According to r²SCAN+rVV10, MnCsAs (P4/nmm) has a vibrational free energy (50 K) of 22 meV/atom, a vibrational free energy (100 K) of 15 meV/atom, a vibrational free energy (200 K) of -11 meV/atom, a vibrational free energy (298 K) of -49 meV/atom, a vibrational free energy (600 K) of -208 meV/atom and a vibrational free energy (1000 K) of -480 meV/atom.

At the r²SCAN level, Na4Ga3Si3O12Br (P-43n) shows a vibrational free energy (50 K) of 76 meV/atom, a vibrational free energy (100 K) of 74 meV/atom, a vibrational free energy (200 K) of 63 meV/atom, a vibrational free energy (298 K) of 46 meV/atom, a vibrational free energy (600 K) of -42 meV/atom and a vibrational free energy (1000 K) of -213 meV/atom.

According to r²SCAN, germanium monoxide (P2_12_12_1) has a vibrational free energy (50 K) of 53 meV/atom, a vibrational free energy (100 K) of 51 meV/atom, a vibrational free energy (200 K) of 37 meV/atom, a vibrational free energy (298 K) of 16 meV/atom, a vibrational free energy (600 K) of -89 meV/atom and a vibrational free energy (1000 K) of -285 meV/atom.

At the r²SCAN+U level, iron oxyfluoride (Pnma) shows a vibrational free energy (50 K) of 63 meV/atom, a vibrational free energy (100 K) of 62 meV/atom, a vibrational free energy (200 K) of 53 meV/atom, a vibrational free energy (298 K) of 37 meV/atom, a vibrational free energy (600 K) of -49 meV/atom and a vibrational free energy (1000 K) of -219 meV/atom.

According to r²SCAN+rVV10, Al2GeTe (I-42d) has a vibrational free energy (50 K) of 37 meV/atom, a vibrational free energy (100 K) of 34 meV/atom, a vibrational free energy (200 K) of 16 meV/atom, a vibrational free energy (298 K) of -12 meV/atom, a vibrational free energy (600 K) of -139 meV/atom and a vibrational free energy (1000 K) of -365 meV/atom.

At the r²SCAN+U level, GaNiO3 (P-1) shows a vibrational free energy (50 K) of 73 meV/atom, a vibrational free energy (100 K) of 72 meV/atom, a vibrational free energy (200 K) of 66 meV/atom, a vibrational free energy (298 K) of 53 meV/atom, a vibrational free energy (600 K) of -21 meV/atom and a vibrational free energy (1000 K) of -174 meV/atom.

At the r²SCAN level, Zn2Cu2Sr3As4 (P-3m1) shows a vibrational free energy (50 K) of 25 meV/atom, a vibrational free energy (100 K) of 20 meV/atom, a vibrational free energy (200 K) of -3 meV/atom, a vibrational free energy (298 K) of -36 meV/atom, a vibrational free energy (600 K) of -184 meV/atom and a vibrational free energy (1000 K) of -439 meV/atom.

According to r²SCAN+rVV10, CrAgTe2 (R3m) has a vibrational free energy (50 K) of 22 meV/atom, a vibrational free energy (100 K) of 15 meV/atom, a vibrational free energy (200 K) of -13 meV/atom, a vibrational free energy (298 K) of -51 meV/atom, a vibrational free energy (600 K) of -214 meV/atom and a vibrational free energy (1000 K) of -490 meV/atom.